DFT results

A15 Ti3Ir [Pm-3n] was studied in PBEsol, where its unit cell volume (8 atoms) equals 121.7 Å³.
Within r2SCAN, CrMn2S6Si [R3] is found to have a unit cell volume (hexagonal axes) of 528.0 Å³ and a number of atoms in the cell of 30.
Within PET-OMat-S (machine-learned potential), BCNi2 [Pm] is found to have a unit cell volume (4 atoms) of 32.52 Å³.
Within r2SCAN, Cd2Ni6Sn2Tl [P-3m1] is found to have a unit cell volume (Z = 2) of 359.3 Å³.
Within r2SCAN, BaCoUS3 [Cmcm] is found to have a unit cell volume of 554.6 Å³ and a number of atoms in the cell of 24.
Within GFN1-xTB (tight binding), SSeZr [P-6m2] (remark: doubtful: it relaxed to a cell whose proportions differ from the given one's by over 8%) is found to have a unit cell volume (Z = 2) of 134.3 Å³.
Lu3AlO [Pm-3m] was studied in OFR2, where its unit cell volume equals 94.14 Å³ and its number of atoms in the cell equals 5.
O8PbRb2Se2 [R-3m] was studied in r²SCAN-L, where its unit cell volume (hexagonal axes) equals 637.2 Å³ and its number of formula units Z equals 3.